Simulation summary

According to r2SCAN+rVV10, PdTcI6 (C2/m) has an energy above hull of 37 meV/atom, a cohesive energy of 2.68 eV/atom, a density of 5.87 g/cm³ and a formation energy with spin-orbit coupling of -0.190 eV/atom.
At the r2SCAN+rVV10 level, monoclinic Na$_{2}$TlPuCl$_{8}$ (P2/m) shows an energy above hull of 50 meV/atom, a cohesive energy of 3.40 eV/atom, a density of 4.00 g/cm³ and a formation energy with spin-orbit coupling of -1.811 eV/atom.
At the r2SCAN+rVV10 level, monoclinic C$_{4}$SBr$_{4}$ (Pc) shows an energy above hull of 286 meV/atom, a cohesive energy of 4.17 eV/atom and a density of 3.36 g/cm³.
According to r2SCAN+rVV10, monoclinic Sr$_{2}$ZnSbN (P2$_{1}$/m) has an energy above hull of 0.0 meV/atom, a cohesive energy of 3.58 eV/atom, a density of 5.08 g/cm³ and a formation energy with spin-orbit coupling of -0.945 eV/atom.